Computed values

crystal & space group & method & result \\
\hline
Ba2HF3 & Pn-3m & r2SCAN & unit-cell volume (12 atoms) 239.5 Å³ \\
Ca1 La1 Zn1 & I4mm & rMS-RPBEl & unit-cell volume (Z = 2) 188.7 Å³; volume per atom 31.44 Å³ \\